Computed values

NaIn(TeO$_{3}$)$_{2}$ [Pbca] / optB86b-vdW / cell volume (80 atoms): 1202 Å³
ScIrGa [Pnma] / PBE / cell volume (Z = 4): 207.6 Å³
HfZrSiGeO$_{8}$ [I$\bar{4}$m2] / PBEsol / cell volume: 270.2 Å³ / number of formula units Z: 2
V5Al [Cmmm] / r2SCAN+D3(BJ)-ATM / cell volume (Z = 2): 161.1 Å³
Zn$_{2}$CdS$_{2}$Se [P3m1] / HSE06 / cell volume (Z = 1): 110.9 Å³
Hf$_{2}$TiSnS$_{4}$Se$_{4}$ [C2/m] / rev-vdW-DF2 / cell volume: 558.4 Å³ / number of atoms in the cell: 24 / volume per atom: 23.27 Å³
CrP$_{2}$ [C2/m] / r2SCAN+rVV10 / cell volume: 149.3 Å³ / number of formula units Z: 4 / volume per atom: 12.44 Å³
ordered Sn$_{0.25}$Si$_{0.25}$Ge$_{0.5}$ [R3m] / SevenNet-l3i5 (machine-learned potential) / cell volume (hexagonal axes): 303.2 Å³ / number of atoms in the cell: 12 / volume per atom: 25.27 Å³